Simulation summary

FeIr3 (space group Pm-3m); r2SCAN meta-GGA; elastic constant C12 245.9 GPa; elastic constant C44 211.5 GPa; largest spin moment on one atom 3.243 μB; Poisson's ratio (Hill average) 0.286; longitudinal speed of sound in a polycrystal 5.245 km/s; transverse speed of sound in a polycrystal 2.873 km/s